{"formula": "FeBi2F8", "sg": "C2/m", "case": "+1.5% biaxial strain in the (001) plane", "xc": "r2SCAN0", "net magnetic moment μ [μB/atom]": 0.36}